Simulation summary

| compound | symmetry | theory | average nearest-neighbor distance around Ca (CN = 7) [Å] |
|---|---|---|---|
| orthorhombic BaCaFeO5Sr | Imm2, No. 44 | r²SCAN | 2.450 |